Simulation summary

Crystal & Space group & Theory & Position of the reflectivity dip [nm] & dip reflectance [%] \\
\hline
Ni3CuSi6 & R-3m & r²SCAN & 440 & 46 \\
ScMo4 & #87 & r²SCAN & 480 & 56 \\
Sr4Rh3C5 & C2/m & r²SCAN & 700 & 32 \\
BaCaIrGa & #160 & r2SCAN+rVV10 & 570 & 40 \\
SrPtAl & #198 & r²SCAN & 410 & 40 \\
Ba2HfNbN4 & #99 & r²SCAN & 650 & 11 \\
KZnIn6 & #123 & r²SCAN & 480 & 64 \\